Computed values

compound & space group & functional & remark & volume of the unit cell (2 atoms) [Å³] \\
\hline
hcp Fe & P63/mmc & TPSS & doubtful & 19.84 \\